First-principles data

hexagonal-diamond germanium, +1.2% biaxial strain in the (11-20) plane by r2SCAN meta-GGA -> lowest optical phonon at the zone centre (negative if imaginary) 60.02 cm⁻¹
ordered ZnS₀.₇₅Se₀.₂₅ in P-4m2, no. 115, at 16 GPa by HSE06 hybrid DFT -> lowest optical phonon at the zone centre (negative if imaginary) 49.26 cm⁻¹
ordered SnS₀.₂₅Se₀.₇₅ in Pmmm, no. 47, on the lattice of Pb4SSe3 by r2SCAN meta-GGA -> lowest optical phonon at the zone centre (negative if imaginary) -130.8 cm⁻¹
Ta2CrMo in P4/mmm by MACE-MPA-0 (machine-learned potential) -> lowest optical phonon at the zone centre (negative if imaginary) 126.3 cm⁻¹
In₂Al₂N₃Sb in Cm, no. 8 by GGA-PBEsol -> lowest optical phonon at the zone centre (negative if imaginary) 47.57 cm⁻¹
LiAlSe₂ (lithium aluminum diselenide) in R-3m, no. 166 by GGA-PBEsol -> lowest optical phonon at the zone centre (negative if imaginary) 108.7 cm⁻¹, mean electronic relative permittivity 7.291, mean lattice thermal conductivity at 300 K 3.546 W/(m K), lattice thermal conductivity across the c axis at 300 K 4.508 W/(m K), lattice thermal conductivity along the c axis at 300 K 1.622 W/(m K), mean lattice thermal conductivity at 300 K with a single isotope of each element 3.619 W/(m K)
TiCu₂ in P6/mmm, no. 191 by GGA-PBEsol -> lowest optical phonon at the zone centre (negative if imaginary) 80.63 cm⁻¹, resistivity from phonons at 300 K (in the basal plane) 28.00 μΩ cm, resistivity from phonons at 300 K (along c) 15.85 μΩ cm, electron-phonon coupling constant λ 0.512, electrons' mean free path at 300 K 4.282 nm
AcSCl in F-43m, no. 216 by HSE06 hybrid DFT -> lowest optical phonon at the zone centre (negative if imaginary) 151.5 cm⁻¹